Simulation summary

compound; symmetry; functional; result
T′-phase CuLa₂O₄; -; r2SCAN; "unit-cell volume 202.6 Å³; number of formula units Z 2; volume per atom 14.47 Å³"
CaGeIn; P6₃/mmc; HSE06; "unit-cell volume 146.3 Å³; number of atoms in the cell 6"